GeBi2S2Te2 [I-4m2, no. 119]
functional: PET-MAD-S 1.6 (machine-learned potential)
volume of the conventional unit cell: 394.8 Å³
number of atoms in the cell: 14

Ta2Sn [I4/mmm, no. 139]
functional: GGA-PBEsol
unit cell volume: 111.9 Å³
number of atoms in the cell: 6

CaMg2FeH8 [P-3m1, no. 164]
functional: r²SCAN
volume of the unit cell: 104.8 Å³
number of atoms in the cell: 12

Y3Pd4Ga4 [Immm, no. 71]
functional: GGA-PBEsol
volume of the conventional unit cell: 407.2 Å³
number of formula units Z: 2

Fe3PdPt3Ni5 [Pmmm, no. 47]
functional: MACE-MPA-0 (machine-learned potential)
unit cell volume: 155.6 Å³
number of atoms in the cell: 12

Ba11InAs9 [Iba2, no. 45]
functional: r2SCAN+rVV10
unit-cell volume (Z = 4): 2825 Å³

MgZnSSe [P3m1, no. 156]
functional: SevenNet-0 (machine-learned potential)
cell volume (4 atoms): 93.37 Å³

Na2TiO2S [C2/c, no. 15]
functional: r²SCAN
unit cell volume (Z = 4): 409.9 Å³

zinc oxide (ZnO)
functional: GGA-PBEsol
volume of the conventional unit cell: 47.44 Å³
number of formula units Z: 2

BaBiO2I [I4mm, no. 107]
functional: AM05
volume of the conventional unit cell: 242.9 Å³
number of atoms in the cell: 10
volume per atom: 24.29 Å³

Cu3BiTe4 [P-43m, no. 215]
functional: r²SCAN
cell volume (Z = 1): 229.5 Å³

BeMgGe2As4 [I-42m]
functional: PET-MAD-S 1.6 (machine-learned potential)
cell volume V (16 atoms): 356.3 Å³

MnCoNiPb [F-43m, no. 216]
functional: SevenNet-l3i5 (machine-learned potential)
volume of the unit cell: 229.5 Å³
number of atoms in the cell: 16

germanium monoxide (GeO) [Fm-3m, no. 225]
functional: OFR2
unit cell volume (8 atoms): 104.0 Å³

Pb2SnMg2Se5 [I4mm]
functional: PET-OMat-S (machine-learned potential)
unit cell volume: 532.6 Å³
number of atoms in the cell: 20
volume per atom: 26.63 Å³

PbMgSe2 [Pmmn]
functional: rev-vdW-DF2
unit-cell volume: 231.6 Å³
number of formula units Z: 2

CuPt-ordered InGaAs2 [R3m, no. 160]
functional: GGA-PBEsol
conventional cell volume (hexagonal axes): 305.4 Å³
number of formula units Z: 3

MgThN2 [Pmmn]
functional: PET-OMat-S+D3(BJ) (machine-learned potential)
volume of the unit cell: 123.3 Å³
number of atoms in the cell: 8

LaRh2Si2N [I4/mmm, no. 139]
functional: r²SCAN
volume of the unit cell: 190.4 Å³
number of formula units Z: 2

zinc indium telluride (ZnIn2Te4) [I-4, no. 82]
functional: PET-MAD-S 1.6 (machine-learned potential)
cell volume: 478.4 Å³
number of formula units Z: 2
volume per atom: 34.17 Å³

Hg2Cd2SeSTe2 [Pmm2, no. 25]
functional: DFT-LDA
unit cell volume: 473.3 Å³
number of formula units Z: 2
volume per atom: 29.58 Å³

CsRbO2Cl [Cm, no. 8]
functional: GGA-PBEsol
unit cell volume: 284.3 Å³
number of atoms in the cell: 10
volume per atom: 28.43 Å³

YPd2Pt3 [P6/mmm, no. 191]
functional: r²SCAN
unit-cell volume (6 atoms): 107.3 Å³
volume per atom: 17.89 Å³

ScInAlGaO6 [R3]
functional: GGA-PBE
unit-cell volume (hexagonal axes, 30 atoms): 323.0 Å³

MnSn [P213, no. 198]
functional: GGA-PBEsol
volume of the unit cell: 131.4 Å³
number of atoms in the cell: 8

C14H10N4 [P21/c, no. 14]
functional: r2SCAN+rVV10
volume of the unit cell: 542.6 Å³
number of atoms in the cell: 56
volume per atom: 9.690 Å³

OsO4 [C2/c]
functional: MS2
volume of the conventional unit cell (Z = 4): 348.0 Å³
volume per atom: 17.40 Å³

LaRhAl2 [Cmcm, no. 63]
functional: r²SCAN
cell volume: 330.7 Å³
number of atoms in the cell: 16
volume per atom: 20.67 Å³

delafossite silver aluminate [R-3m, no. 166]
functional: r2SCAN+rVV10
unit cell volume (hexagonal axes, 12 atoms): 130.8 Å³

In2S3 [R-3c]
functional: PET-MAD-S 1.6 (machine-learned potential)
unit cell volume (hexagonal axes, 30 atoms): 667.4 Å³

Mn3Fe2Ni5 [P4/mmm, no. 123]
functional: GGA-PBE
unit cell volume (10 atoms): 120.7 Å³

Sr4Ag6AlGaSn8 [I-42m]
functional: GGA-PBEsol
cell volume: 983.2 Å³
number of formula units Z: 2